Computed values

formula, symmetry, system, theory, result
HfZr6In, P4/mmm, "neutral zirconium monovacancy (V_Zr) (next to 4 Hf and 8 Zr), 32-atom host supercell", r²SCAN, mean radial displacement of the defect's first coordination shell (positive outward) -0.002 Å; maximum host-atom displacement Δr_max 0.023 Å
Tm4Mn4Sn7, I4/mmm, -, r²SCAN, ΔH_f -0.49 eV per atom